Calculated properties

Q: What does r²SCAN give for monoclinic Ag-In-Ga compound Ag8In2Ga (C2/m, monoclinic)?
A: The bulk modulus B is 91 GPa.

Task: estimate the r²SCAN result for YRh4B4 (P42/nmc).
Answer: bulk modulus B 243 GPa

Q: What does r2SCAN+rVV10 give for orthorhombic Sc3SbTe2 (Immm, orthorhombic)?
A: The bulk modulus B is 69 GPa.

Q: What does PET-OMAD-S (machine-learned potential) give for Ca3NF3 (Pm-3m)?
A: The bulk modulus B is 77 GPa.

Task: estimate the r2SCAN+U result for monoclinic lithium vanadium oxide Li4V7O12 (C2/m, monoclinic).
Answer: bulk modulus B 129 GPa

Q: What does r²SCAN give for tetragonal Ba-Au-Zn compound BaAu2Zn2 (I4/mmm, tetragonal)?
A: The bulk modulus B is 63 GPa.

Task: estimate the LDA result for FeIn3 (P42/mnm).
Answer: bulk modulus B 97 GPa

Q: What does r²SCAN give for orthorhombic Pd-Ag-Hg compound Pd4Ag3Hg (Pmmm, orthorhombic)?
A: The bulk modulus B is 135 GPa.

Task: estimate the r2SCAN+U result for double perovskite Ba2MnMoO6.
Answer: bulk modulus B 133 GPa

Q: What does r2SCAN+rVV10 give for AuAlTe2 (P42/m)?
A: The bulk modulus B is 15 GPa.

Q: What does r2SCAN+U give for rhombohedral AgCo(SeO3)2 (R3, rhombohedral)?
A: The bulk modulus B is 39 GPa.

Task: estimate the PBEsol result for orthorhombic AgGeNO (Pmmn, orthorhombic).
Answer: bulk modulus B 122 GPa

Q: What does r²SCAN give for orthorhombic Zr-Mo-Ru compound Zr6MoRu5 (Cmmm, orthorhombic)?
A: The bulk modulus B is 186 GPa.

Task: estimate the r²SCAN result for tetragonal Ti2Si2AsSe (P4mm, tetragonal).
Answer: bulk modulus B 125 GPa

Task: estimate the r²SCAN result for tetragonal zinc gallium tin nitride ZnGa2SnN4 (I-4, tetragonal).
Answer: bulk modulus B 174 GPa

Task: estimate the PBEsol result for hexagonal Nb-Co-Ag compound NbCoAg (P6_3/mmc, hexagonal).
Answer: bulk modulus B 185 GPa